## Y$_2$Pd$_3$Ga$_4$Al [P$\bar{4}$m2]
r2SCAN results
ε$_2$^inter(3 eV): 9.2
ε$_2$^inter(5 eV): 7.5

## BaAg4Ge [Cmcm]
r2SCAN results
ε$_2$^inter(3 eV): 7.2
ε$_2$^inter(5 eV): 4.5

## FeB$_4$ [Immm]
r2SCAN results
ε$_2$^inter(3 eV): 15
ε$_2$^inter(5 eV): 15

## FeCo [P4mm]
r2SCAN results
ε$_2$^inter(3 eV): 18
ε$_2$^inter(5 eV): 4.8

## Y$_2$ZrCu$_4$Si$_4$ [Immm]
r2SCAN results
ε$_2$^inter(0.5 eV): 29
ε$_2$^inter(0.75 eV): 24
ε$_2$^inter(1 eV): 26
ε$_2$^inter(1.25 eV): 26
ε$_2$^inter(1.5 eV): 18
ε$_2$^inter(2 eV): 18

## Sr$_2$IrPtSn$_4$ [Amm2]
r2SCAN results
ε$_2$^inter(3 eV): 13
ε$_2$^inter(5 eV): 7.6

## TaPd4In [C2/m]
r2SCAN results
ε$_2$^inter(0.5 eV): 58
ε$_2$^inter(0.75 eV): 48
ε$_2$^inter(1 eV): 32
ε$_2$^inter(1.25 eV): 26
ε$_2$^inter(1.5 eV): 21
ε$_2$^inter(2 eV): 21

## Y$_3$CuGa$_3$Si$_2$ [P$\bar{6}$2m]
r2SCAN results
ε$_2$^inter(3 eV): 20
ε$_2$^inter(5 eV): 7.9